DFT results

| Crystal | Space group | Method | Result |
|---|---|---|---|
| Bi4STe4Se | Cm | PET-MAD-S 1.6+D3(BJ) (machine-learned potential) | unit-cell volume 645.8 Å³; number of atoms in the cell 20 |
| ThTcBr | R-3m | r2SCAN+rVV10 | unit cell volume (hexagonal axes, 18 atoms) 499.1 Å³; volume per atom 27.73 Å³ |
| ThCuAsSe | P21/c | r²SCAN | unit-cell volume (Z = 4) 351.5 Å³ |
| AmNiBN | P4/nmm | r²SCAN | unit cell volume (8 atoms) 95.84 Å³ |